Calculated properties

[MACE-MPA-0 (machine-learned potential)] TiWMo2Si2Ge6 in Imm2: conventional cell volume (Z = 2) = 360.8 Å³
[r2SCAN meta-GGA] LaCoZn3 in Pm-3m (remark: doubtful): conventional cell volume (Z = 1) = 96.81 Å³
[r2SCAN meta-GGA] Au3Si in Cmmm: conventional cell volume (8 atoms) = 138.2 Å³
[r2SCAN meta-GGA] BaO in F-43m: conventional cell volume = 208.0 Å³, number of formula units Z = 4
[r²SCAN+U] K2LiCuF6 in Fm-3m: conventional cell volume (Z = 4) = 492.8 Å³
[HSE06 hybrid DFT] Zr5W in C2/m: conventional cell volume = 264.2 Å³, number of formula units Z = 2
[r²SCAN+rVV10] NbPdS3 in P2/m: conventional cell volume = 380.4 Å³, number of formula units Z = 4
[PET-OMAD-S (machine-learned potential)] lead dibromide in P42/mnm: conventional cell volume (Z = 2) = 224.8 Å³
[MACE-MPA-0 (machine-learned potential)] CdHg3MgSe5 in C222: conventional cell volume = 1205 Å³, number of formula units Z = 4, volume per atom = 30.13 Å³
[DFT (PBEsol)] SrCa2Pd9 in R-3m: conventional cell volume (hexagonal axes, 36 atoms) = 653.5 Å³, volume per atom = 18.15 Å³
[MACE-MPA-0 (machine-learned potential)] Cd3MgZn2O6 in P31m: conventional cell volume = 174.7 Å³, number of formula units Z = 1
[r2SCAN meta-GGA] Ta2FeNi in Amm2: conventional cell volume = 113.6 Å³, number of atoms in the cell = 8
[r2SCAN meta-GGA] Ca3Zn3Ga8 in Immm: conventional cell volume (Z = 2) = 527.0 Å³, volume per atom = 18.82 Å³
[rev-vdW-DF2] Hf4MoIr3 in I4/mmm: conventional cell volume (16 atoms) = 276.9 Å³
[vdW-DF3-opt2] calcite-type iron(III) borate: conventional cell volume (hexagonal axes) = 267.6 Å³, number of formula units Z = 6, volume per atom = 8.920 Å³
[r²SCAN+SOC] ZrTaAg in P4/nmm: conventional cell volume (Z = 2) = 115.1 Å³, volume per atom = 19.18 Å³